Computed values

* LiCo₂Ge (Fm3̄m): PET-OMat-S (machine-learned potential) conventional cell volume 176.3 Å³, number of atoms in the cell 16
* Ar₂BiMoF₆ (Fm3̄m): r²SCAN+U unit cell volume (40 atoms) 666.4 Å³, volume per atom 16.66 Å³
* IrNiCuAl (F4̄3m): PET-OMat-S (machine-learned potential) unit cell volume 202.7 Å³, number of atoms in the cell 16
* K₂I₂BrCl (P1): HSE unit-cell volume 246.6 Å³, number of atoms in the cell 6, volume per atom 41.09 Å³
* Th₂N₂S (P3̄m1): r²SCAN volume of the unit cell (5 atoms) 97.19 Å³
* Ca₂Nb₄IrPt₃ (Amm2): GGA-PBEsol unit-cell volume (20 atoms) 409.4 Å³
* AlBP2 (Amm2): PBE+D4 cell volume (Z = 6) 440.7 Å³, volume per atom 18.36 Å³
* Sb4As2Te3 (R-3m): r²SCAN+D4 volume of the unit cell (hexagonal axes) 817.8 Å³, number of atoms in the cell 27